Computed values

According to CHGNet 0.3.0 (machine-learned potential), triclinic BaCdAs2O7 (#2) has a unit cell volume of 342.4 Å³, a number of atoms in the cell of 22 and a volume per atom of 15.56 Å³.
According to DFT (PBEsol), rhombohedral MgLa2TiO6 (#148) has a unit cell volume (hexagonal axes, 30 atoms) of 358.8 Å³ and a volume per atom of 11.96 Å³.
At the r2SCAN+D3(BJ)-ATM level, triclinic C4H6N2O4 (#2) shows a unit cell volume of 281.2 Å³ and a number of atoms in the cell of 32.
According to DFT (PBEsol), Rb2CdSnCl6 (R-3) has a unit cell volume (hexagonal axes) of 883.9 Å³ and a number of formula units Z of 3.
According to SevenNet-0 (machine-learned potential), Co2NiCu (P-6m2) has a unit cell volume of 44.81 Å³ and a number of atoms in the cell of 4.
At the DFT (PBE) level, hexagonal Y3Sc2Ga3 (#193) shows a unit cell volume (16 atoms) of 383.5 Å³.
At the DFT (r2SCAN) level, monoclinic Mg17CuZn11 (#8) shows a unit cell volume of 1045 Å³, a number of atoms in the cell of 58 and a volume per atom of 18.01 Å³.
At the DFT (PBEsol) level, rock-salt GeSe (Fm-3m) shows a unit cell volume of 171.9 Å³ and a number of formula units Z of 4.
At the HISS level, monoclinic TiAl2 (#11) shows a unit cell volume (Z = 2) of 94.96 Å³ and a volume per atom of 15.83 Å³.
According to DFT (PBEsol), tetragonal CaCuPtSi2 (#119) has a unit cell volume (10 atoms) of 164.7 Å³ and a volume per atom of 16.47 Å³.
At the DFT-LDA level, HfSi3CGe3 (Pmm2) shows a unit cell volume (Z = 1) of 152.7 Å³.
According to DFT (r2SCAN), tetragonal Hf2Pd3Hg (#99) has a unit cell volume (Z = 1) of 105.9 Å³ and a volume per atom of 17.65 Å³.
According to hybrid DFT (HSE06), monoclinic MgSe (#8) has a unit cell volume (12 atoms) of 316.6 Å³.
According to r2SCAN+rVV10, AgZn2Ga (P-6m2) has a unit cell volume of 62.28 Å³, a number of atoms in the cell of 4 and a volume per atom of 15.57 Å³.
According to DFT (PBEsol), rhombohedral In3VO7 (#160) has a unit cell volume (hexagonal axes) of 488.2 Å³ and a number of formula units Z of 3.
According to MACE-MPA-0 (machine-learned potential), CdSnMg2O4 (Pmm2) has a unit cell volume of 143.1 Å³ and a number of formula units Z of 1.
According to DFT (PBEsol), SrMg5P4 (P-3m1) has a unit cell volume of 209.6 Å³ and a number of atoms in the cell of 10.
At the DFT (r2SCAN) level, orthorhombic Rb3TaSe3Te (#36) shows a unit cell volume (32 atoms) of 1230 Å³.
According to PET-OMAD-S (machine-learned potential), LaYAgCu (F-43m) has a unit cell volume (16 atoms) of 375.6 Å³.
According to hybrid DFT (HSE06), cubic Li3Tl (#225) has a unit cell volume (16 atoms) of 294.8 Å³.
At the DFT (r2SCAN) level, orthorhombic CuInTiSe2S (#63) shows a unit cell volume of 493.0 Å³ and a number of formula units Z of 4.
At the DFT-LDA level, hexagonal InCoS2 (#194) shows a unit cell volume (Z = 2) of 143.1 Å³.
At the DFT (r2SCAN) level, Mg2Pd4Al3 (C2/m) shows a unit cell volume of 279.2 Å³, a number of atoms in the cell of 18 and a volume per atom of 15.51 Å³.
According to DFT (PBE), trigonal SiGe (#156) has a unit cell volume of 176.2 Å³, a number of formula units Z of 4 and a volume per atom of 22.03 Å³.
At the r2SCAN50 level, SrSn2Sb2 (C2/m) shows a unit cell volume (Z = 2) of 321.0 Å³.
According to MACE-MPA-0 (machine-learned potential), rhombohedral Sr3W2O9 (#167) has a unit cell volume (hexagonal axes, 84 atoms) of 1163 Å³.
At the rSCAN level, hexagonal InPbSb (#186) shows a unit cell volume of 192.4 Å³ and a number of formula units Z of 2.
At the PET-OMat-S (machine-learned potential) level, hexagonal TiCoSi (#189) shows a unit cell volume of 116.7 Å³ and a number of atoms in the cell of 9.
According to DFT (r2SCAN), orthorhombic Ag3Se2 (#43) has a unit cell volume (40 atoms) of 887.2 Å³.
At the DFT (PBEsol) level, monoclinic TiSi2O6 (#5) shows a unit cell volume of 265.4 Å³ and a number of atoms in the cell of 18.
According to DFT (PBE), tetragonal UFeNiRh4 (#123) has a unit cell volume of 109.3 Å³ and a number of atoms in the cell of 7.
According to DFT (PBEsol), rhombohedral BiOF (#166) has a unit cell volume (hexagonal axes, Z = 6) of 275.5 Å³.